Calculated properties

According to r2SCAN and r2SCAN+rVV10, Ba2Sr2BiSbO (space group I4mm) (remark: signs depend on the cell's orientation) has an ionic contribution to the Pockels coefficient r13 of 3.57 pm/V, an ionic contribution to the Pockels coefficient r33 of -0.86 pm/V and an ionic contribution to the Pockels coefficient r51 of 0.50 pm/V. At the r2SCAN+U level, Na2NiAlO4 (space group P2/m) shows a calculated band gap Eg of 0.32 eV. At the r²SCAN level, Ca4AuSb2 (space group I-42d) shows a mean E_vac for a set of vacancies of 0.91 eV. According to r2SCAN+rVV10, Cs2ZrBr2F4 (space group I4/mmm) has a mean atomic volume of 25.6 Å³/atom. At the r²SCAN level, AgCuAl2O4 (space group P-6m2) ((0001) biaxial strain, ε = -0.5%) shows a lowest zone-center optical phonon frequency (negative if imaginary) of 62.52 cm-1, an average κL at 300 K of 43.45 W/m·K, a basal-plane (⊥ c) lattice thermal conductivity at T = 300 K of 48.89 W/m·K, a lattice thermal conductivity parallel to c (300 K) of 32.56 W/m·K and a κl,avg (300 K, no isotope scattering) of 43.99 W/m·K. According to HSE06, K5BiO5 (space group C2/m) has a calculated band gap Eg of 2.19 eV. According to r²SCAN, Zn2Pt2HfO8 (space group Pnnm) has a net spin moment of 0.00 μB/atom. According to r²SCAN, Y8Ag2In (space group C2/m) has an elastic modulus c44 of 37.1 GPa, an elastic modulus c55 of 13.7 GPa, an elastic modulus c66 of 31.6 GPa, an elastic modulus c15 of -2.8 GPa, an elastic modulus c25 of -3.5 GPa and an elastic modulus c35 of 1.8 GPa.